DFT results

r²SCAN+rVV10 run on tetragonal Si1 Sn2 Ta5 (I4/mcm, No. 140) finished: crystallographic density Dx = 13.72 g cm⁻³, energy above the lowest-energy combination of other phases = 41 meV per atom, E_coh per atom = 6.86 eV per atom, D(EF) = 0.43 per eV per atom
DFT-r2SCAN run on monoclinic N3 Ti1 W1 (Cm, No. 8) finished: crystallographic density Dx = 9.14 g cm⁻³, E_coh per atom = 6.43 eV per atom, D(EF) = 0.12 per eV per atom
DFT-PBEsol run on rhombohedral Si6 Tb1 Y2 (R-3m, No. 166) (remark: not the ground state) finished: crystallographic density Dx = 5.066 g cm⁻³, avg. NN distance rNN = 2.569 Å, unit-cell parameter a = 7.015 Å, length of lattice vector c = 11.66 Å, mean bond length between the Tb site and its 12 nearest neighbours = 3.039 Å
DFT-r2SCAN run on tetragonal C1 O2 (P42/mnm, No. 136) finished: crystallographic density Dx = 1.65 g cm⁻³, energy above the lowest-energy combination of other phases = 8 meV per atom, E_coh per atom = 5.79 eV per atom [measured: C1 O2 (solid, Pa-3): density 1.56 g/cm³ (solid)]
r²SCAN+rVV10 run on non-crystalline Al0.64Hf0.36ON0.45 (remark: a learned potential made the glass) finished: dens. = 6.020 g cm⁻³, tensile modulus = 167.897 GPa, average cation coordination number = 4.900, average distance between bonded atoms = 1.958 Å, formation energy E_f = -2.747 eV per atom
DFT-r2SCAN run on hexagonal C32 Mg1 Si31 V64 (P-6m2, No. 187) finished: crystallographic density Dx = 5.25 g cm⁻³, energy above the lowest-energy combination of other phases = 48 meV per atom, E_coh per atom = 5.96 eV per atom, D(EF) = 0.49 per eV per atom
DFT-r2SCAN run on trigonal ordered InP0.5As0.25Sb0.25 (P3m1, No. 156) finished: crystallographic density Dx = 5.195 g cm⁻³, avg. NN distance rNN = 2.614 Å, unit-cell parameter a = 4.315 Å, length of lattice vector c = 14.23 Å, mean bond length between the In site and its 4 nearest neighbours = 2.654 Å
DFT-r2SCAN run on orthorhombic Ca3 O5 Ru1 (Pbcm, No. 57) finished: crystallographic density Dx = 4.12 g cm⁻³, energy above the lowest-energy combination of other phases = 146 meV per atom, E_coh per atom = 5.41 eV per atom
rev-vdW-DF2 run on monoclinic Bi1 Cl8 Ta1 (C2/c, No. 15) finished: crystallographic density Dx = 3.58 g cm⁻³, energy above the lowest-energy combination of other phases = 65 meV per atom
DFT-r2SCAN run on tetragonal Co1 Pt1 (I41/amd, No. 141) finished: crystallographic density Dx = 15.78 g cm⁻³, energy above the lowest-energy combination of other phases = 44 meV per atom, E_coh per atom = 5.30 eV per atom, D(EF) = 0.70 per eV per atom [measured: Co1 Pt1 (phase not stated): density 15.7 g/cm³ (X-ray density)]
r²SCAN+rVV10 run on triclinic Bi1 O6 Si1 V1 (P-1, No. 2) finished: crystallographic density Dx = 5.08 g cm⁻³, energy above the lowest-energy combination of other phases = 163 meV per atom, E_coh per atom = 5.57 eV per atom
DFT-r2SCAN run on tetragonal Ag2 Cu1 K1 O2 (I4/mmm, No. 139) finished: crystallographic density Dx = 5.861 g cm⁻³, avg. NN distance rNN = 2.137 Å, unit-cell parameter a = 4.737 Å, length of lattice vector c = 8.850 Å, mean bond length between the Ag site and its 4 nearest neighbours = 2.405 Å
DFT-r2SCAN run on rhombohedral Ga6 Zn7 (R-3m, No. 166) finished: crystallographic density Dx = 6.85 g cm⁻³
DFT-r2SCAN run on Sc2SiAs (Cmcm), no spin finished: crystallographic density Dx = 4.12 g cm⁻³, E_coh per atom = 5.09 eV per atom, D(EF) = 0.302 per eV per atom
DFT-r2SCAN run on orthorhombic O3 Sr1 Ti1 (Imma, No. 74) finished: crystallographic density Dx = 5.11 g cm⁻³ [measured: O3 Sr1 Ti1 (Pm-3m): density 5.13 g/cm³ (synthetic)]
DFT-r2SCAN run on orthorhombic B2 Ga3 Nb1 (Pmm2, No. 25) finished: crystallographic density Dx = 6.15 g cm⁻³, energy above the lowest-energy combination of other phases = 55 meV per atom, E_coh per atom = 4.88 eV per atom, D(EF) = 0.28 per eV per atom
DFT-r2SCAN run on La5Th3Ge6 (Amm2) finished: crystallographic density Dx = 7.81 g cm⁻³, energy above the lowest-energy combination of other phases = 128 meV per atom, E_coh per atom = 5.12 eV per atom, D(EF) = 0.75 per eV per atom
DFT-r2SCAN run on orthorhombic Li3 Rh1 (Pnma, No. 62) finished: crystallographic density Dx = 3.61 g cm⁻³, energy above the lowest-energy combination of other phases = 34 meV per atom, E_coh per atom = 2.63 eV per atom, D(EF) = 0.42 per eV per atom
DFT-r2SCAN run on orthorhombic Ca2 Ge1 O4 (Cmce, No. 64) finished: crystallographic density Dx = 4.42 g cm⁻³, E_coh per atom = 5.48 eV per atom [measured: Ca2 Ge1 O4 (α): density 3.62 g/cm³]
DFT-r2SCAN run on K2NiF4-type Rb2ZnF4 (I4/mmm, No. 139) finished: crystallographic density Dx = 4.440 g cm⁻³, avg. NN distance rNN = 2.260 Å, unit-cell parameter a = 4.133 Å, length of lattice vector c = 13.68 Å, mean bond length between the Rb site and its 9 nearest neighbours = 2.892 Å [measured: a = 4.104, c = 13.28 Å (K2NiF4 type)]
r²SCAN+rVV10 run on anti-Ruddlesden–Popper Ca4As2O (I4/mmm, No. 139) finished: crystallographic density Dx = 3.47 g cm⁻³, energy above the lowest-energy combination of other phases = -54 meV per atom, E_coh per atom = 4.53 eV per atom
DFT-r2SCAN run on tetragonal As2 Cu2 Sr1 (I4/mmm, No. 139) finished: crystallographic density Dx = 6.38 g cm⁻³
DFT-r2SCAN run on ScVPt6 (Fm-3m) finished: crystallographic density Dx = 17.23 g cm⁻³, E_coh per atom = 6.14 eV per atom, D(EF) = 0.83 per eV per atom
DFT-r2SCAN run on tetragonal Hg4 Pb1 Se2 Te3 (I-4m2, No. 119) finished: crystallographic density Dx = 7.305 g cm⁻³, avg. NN distance rNN = 2.794 Å, unit-cell parameter a = 4.594 Å, length of lattice vector c = 33.40 Å, mean bond length between the Hg site and its 4 nearest neighbours = 2.775 Å
r²SCAN+rVV10 run on orthorhombic Cd1 Hg2 Na2 S4 (Pbcn, No. 60) finished: crystallographic density Dx = 5.58 g cm⁻³, energy above the lowest-energy combination of other phases = 13 meV per atom, E_coh per atom = 2.66 eV per atom
r²SCAN+rVV10 run on Mg2HfAs (Pmm2) finished: crystallographic density Dx = 5.97 g cm⁻³, energy above the lowest-energy combination of other phases = 76 meV per atom, E_coh per atom = 3.87 eV per atom, D(EF) = 0.35 per eV per atom
r²SCAN+rVV10 run on amorphous Al69Zr16Ti10Hf5 oxide (remark: a learned potential made the glass) finished: mass density ρm = 4.13 g cm⁻³
r²SCAN+rVV10 run on hexagonal Eu2 Y1 (P63/mmc, No. 194) finished: crystallographic density Dx = 5.84 g cm⁻³, energy above the lowest-energy combination of other phases = 26 meV per atom, E_coh per atom = 3.02 eV per atom, D(EF) = 1.01 per eV per atom
r²SCAN+rVV10 run on amorphous Si83B17 oxide (remark: a learned potential made the glass) finished: dens. = 2.191 g cm⁻³, tensile modulus = 54.596 GPa, average cation coordination number = 3.818, average distance between bonded atoms = 1.585 Å, formation energy E_f = -2.901 eV per atom
DFT-r2SCAN run on monoclinic Cr1 Nb5 Se8 (Pm, No. 6) finished: crystallographic density Dx = 6.22 g cm⁻³, energy above the lowest-energy combination of other phases = 56 meV per atom, E_coh per atom = 4.94 eV per atom, D(EF) = 0.38 per eV per atom
r²SCAN+rVV10 run on non-crystalline SiO2-TiO2 (molar ratio 79:21) (remark: a learned potential made the glass; the cells have voids) finished: mass density ρm = 2.42 g cm⁻³
DFT-HSE06 run on tetragonal O1 P1 Ru1 Tm1 (P4/nmm, No. 129) finished: crystallographic density Dx = 8.79 g cm⁻³, energy above the lowest-energy combination of other phases = 19 meV per atom